Bi2MnTiO6 (space group #146) (temperature: 300 K) was studied in r2SCAN+U, where its lattice thermal conductivity (a) equals 2.4 W/(m K), its lattice thermal conductivity (b) equals 2.4 W/(m K) and its lattice thermal conductivity (c) equals 2.0 W/(m K).
Within r2SCAN+rVV10, BaCaMgAsP (space group #36) (temperature: 600 K) is found to have a lattice thermal conductivity of 1.4 W/(m K), an isotopically pure lattice thermal conductivity of 1.4 W/(m K), a lattice thermal conductivity in 100 nm grains of 1.1 W/(m K), a lattice thermal diffusivity of 0.93 mm²/s, an isochoric heat capacity of 1.50 MJ/(m³ K) and a heat capacity weighted anharmonic linewidth percent of frequency of 3.4.